Calculated properties

Calculations on calcium bismuth fluoride (Ca5Bi3F) (I4/mcm, No. 140) (at a temperature of 300 K) with r2SCAN+rVV10 yield an intragrain lattice thermal conductivity along a for a grain size of 100 nm of 0.82 W/m·K, a lattice contribution to the thermal conductivity along b within one grain of size 100 nm of 0.82 W/m·K and an intragrain lattice thermal conductivity along c for a grain size of 100 nm of 0.90 W/m·K. With r2SCAN+U, we obtain for SrMn2(P2O7)2 (P-1) (at 600 K) an intragrain lattice thermal conductivity along a for a grain size of 100 nm of 1.8 W/m·K, a lattice contribution to the thermal conductivity along b within one grain of size 100 nm of 1.7 W/m·K and an intragrain lattice thermal conductivity along c for a grain size of 100 nm of 1.3 W/m·K. Calculations on scandium(III) telluride (C2/m, No. 12) (at a temperature of 600 K) with r2SCAN+rVV10 yield an intragrain lattice thermal conductivity along a for a grain size of 100 nm of 1.6 W/m·K, a lattice contribution to the thermal conductivity along b within one grain of size 100 nm of 1.4 W/m·K and an intragrain lattice thermal conductivity along c for a grain size of 100 nm of 1.2 W/m·K. Calculations on Mg3MnO8B2 (C2/m, No. 12) (at a temperature of 300 K) with r2SCAN+U yield an intragrain lattice thermal conductivity along a for a grain size of 100 nm of 6.9 W/m·K, a lattice contribution to the thermal conductivity along b within one grain of size 100 nm of 22 W/m·K and an intragrain lattice thermal conductivity along c for a grain size of 100 nm of 13 W/m·K. Calculations on MnLaSbO6 (P312, No. 149) (at a temperature of 300 K) with r2SCAN+U yield an intragrain lattice thermal conductivity along a for a grain size of 100 nm of 6.4 W/m·K, a lattice contribution to the thermal conductivity along b within one grain of size 100 nm of 6.4 W/m·K and an intragrain lattice thermal conductivity along c for a grain size of 100 nm of 5.0 W/m·K. Calculations on strontium yttrium oxide (Cmcm, No. 63) (at a temperature of 300 K) with DFT (r2SCAN) yield an intragrain lattice thermal conductivity along a for a grain size of 100 nm of 8.9 W/m·K, a lattice contribution to the thermal conductivity along b within one grain of size 100 nm of 4.7 W/m·K and an intragrain lattice thermal conductivity along c for a grain size of 100 nm of 3.8 W/m·K. With DFT (r2SCAN), we obtain for intermetallic Ta2NiRuSn2 (I-42d, No. 122) (at a temperature of 600 K) an intragrain lattice thermal conductivity along a for a grain size of 100 nm of 4.2 W/m·K, a lattice contribution to the thermal conductivity along b within one grain of size 100 nm of 4.2 W/m·K and an intragrain lattice thermal conductivity along c for a grain size of 100 nm of 3.8 W/m·K. Calculations on Zr3Pd4Bi4 (I-42m) (at 300 K) with DFT (r2SCAN) yield an intragrain lattice thermal conductivity along a for a grain size of 100 nm of 2.8 W/m·K, a lattice contribution to the thermal conductivity along b within one grain of size 100 nm of 2.8 W/m·K and an intragrain lattice thermal conductivity along c for a grain size of 100 nm of 2.5 W/m·K. Calculations on barium indium gallium selenide (Ba2InGaSe5) (Cmc21, No. 36) (at a temperature of 300 K) with r2SCAN+rVV10 yield an intragrain lattice thermal conductivity along a for a grain size of 100 nm of 1.2 W/m·K, a lattice contribution to the thermal conductivity along b within one grain of size 100 nm of 0.37 W/m·K and an intragrain lattice thermal conductivity along c for a grain size of 100 nm of 0.57 W/m·K. With DFT (r2SCAN), we obtain for barium palladium oxide (BaPdO2) (Cmcm, No. 63) (at a temperature of 600 K) an intragrain lattice thermal conductivity along a for a grain size of 100 nm of 1.5 W/m·K, a lattice contribution to the thermal conductivity along b within one grain of size 100 nm of 2.0 W/m·K and an intragrain lattice thermal conductivity along c for a grain size of 100 nm of 4.8 W/m·K. Calculations on Ca4SnS5 (I4) (at 600 K) with DFT (r2SCAN) yield an intragrain lattice thermal conductivity along a for a grain size of 100 nm of 1.8 W/m·K, a lattice contribution to the thermal conductivity along b within one grain of size 100 nm of 1.8 W/m·K and an intragrain lattice thermal conductivity along c for a grain size of 100 nm of 2.2 W/m·K. With r2SCAN+rVV10, we obtain for CaSb4Te7 (P-3m1, No. 164) (at a temperature of 300 K) an intragrain lattice thermal conductivity along a for a grain size of 100 nm of 1.6 W/m·K, a lattice contribution to the thermal conductivity along b within one grain of size 100 nm of 1.6 W/m·K and an intragrain lattice thermal conductivity along c for a grain size of 100 nm of 0.30 W/m·K. Calculations on NbCu3Te2S2 (Cmm2, No. 35) (at a temperature of 300 K) with DFT (r2SCAN) yield an intragrain lattice thermal conductivity along a for a grain size of 100 nm of 3.0 W/m·K, a lattice contribution to the thermal conductivity along b within one grain of size 100 nm of 3.0 W/m·K and an intragrain lattice thermal conductivity along c for a grain size of 100 nm of 2.6 W/m·K. Calculations on TiOBr (Pmmn) (at 600 K) with r2SCAN+U+rVV10 yield an intragrain lattice thermal conductivity along a for a grain size of 100 nm of 4.0 W/m·K, a lattice contribution to the thermal conductivity along b within one grain of size 100 nm of 6.0 W/m·K and an intragrain lattice thermal conductivity along c for a grain size of 100 nm of 0.44 W/m·K. With r2SCAN+rVV10, we obtain for SrZnCl4 (I41/a) (at 300 K) an intragrain lattice thermal conductivity along a for a grain size of 100 nm of 1.3 W/m·K, a lattice contribution to the thermal conductivity along b within one grain of size 100 nm of 1.3 W/m·K and an intragrain lattice thermal conductivity along c for a grain size of 100 nm of 1.0 W/m·K. With DFT (r2SCAN), we obtain for barium strontium silicide (BaSrSi) (Pnma, No. 62) (at a temperature of 600 K) an intragrain lattice thermal conductivity along a for a grain size of 100 nm of 0.51 W/m·K, a lattice contribution to the thermal conductivity along b within one grain of size 100 nm of 0.60 W/m·K and an intragrain lattice thermal conductivity along c for a grain size of 100 nm of 0.56 W/m·K. With DFT (r2SCAN), we obtain for Ag2B2SeS3 (C2, No. 5) (at a temperature of 600 K) an intragrain lattice thermal conductivity along a for a grain size of 100 nm of 0.87 W/m·K, a lattice contribution to the thermal conductivity along b within one grain of size 100 nm of 0.87 W/m·K and an intragrain lattice thermal conductivity along c for a grain size of 100 nm of 0.85 W/m·K. With r2SCAN+rVV10, we obtain for strontium indium aluminum telluride (SrInAlTe4) (P4/nbm, No. 125) (at a temperature of 300 K) an intragrain lattice thermal conductivity along a for a grain size of 100 nm of 1.0 W/m·K, a lattice contribution to the thermal conductivity along b within one grain of size 100 nm of 1.0 W/m·K and an intragrain lattice thermal conductivity along c for a grain size of 100 nm of 1.6 W/m·K. With DFT (r2SCAN), we obtain for parawollastonite (CaSiO3) (P21/c) (at 600 K) an intragrain lattice thermal conductivity along a for a grain size of 100 nm of 2.0 W/m·K, a lattice contribution to the thermal conductivity along b within one grain of size 100 nm of 3.1 W/m·K and an intragrain lattice thermal conductivity along c for a grain size of 100 nm of 1.8 W/m·K. With DFT (r2SCAN), we obtain for Li5NbO5 (C2/c) (at 300 K) an intragrain lattice thermal conductivity along a for a grain size of 100 nm of 3.2 W/m·K, a lattice contribution to the thermal conductivity along b within one grain of size 100 nm of 3.0 W/m·K and an intragrain lattice thermal conductivity along c for a grain size of 100 nm of 2.9 W/m·K. With DFT (r2SCAN), we obtain for Be2PN3 (Cmc21, No. 36) (at a temperature of 300 K) an intragrain lattice thermal conductivity along a for a grain size of 100 nm of 42 W/m·K, a lattice contribution to the thermal conductivity along b within one grain of size 100 nm of 47 W/m·K and an intragrain lattice thermal conductivity along c for a grain size of 100 nm of 62 W/m·K. Calculations on Ba7CrB6O18 (P-1, No. 2) (at a temperature of 300 K) with r2SCAN+U yield an intragrain lattice thermal conductivity along a for a grain size of 100 nm of 0.96 W/m·K, a lattice contribution to the thermal conductivity along b within one grain of size 100 nm of 0.99 W/m·K and an intragrain lattice thermal conductivity along c for a grain size of 100 nm of 1.0 W/m·K. Calculations on NbSiO4 (I41/amd) (at 300 K) with DFT (r2SCAN) yield an intragrain lattice thermal conductivity along a for a grain size of 100 nm of 11 W/m·K, a lattice contribution to the thermal conductivity along b within one grain of size 100 nm of 11 W/m·K and an intragrain lattice thermal conductivity along c for a grain size of 100 nm of 17 W/m·K. With DFT (r2SCAN), we obtain for TiSrSi2O7 (Cmcm, No. 63) (at a temperature of 300 K) an intragrain lattice thermal conductivity along a for a grain size of 100 nm of 4.6 W/m·K, a lattice contribution to the thermal conductivity along b within one grain of size 100 nm of 1.8 W/m·K and an intragrain lattice thermal conductivity along c for a grain size of 100 nm of 4.4 W/m·K.